Calculated properties

MgYPdAg (space group F-43m), (110) surface, 7.2 Å film by r2SCAN+D3(BJ) → computed electronic band gap 0.00 eV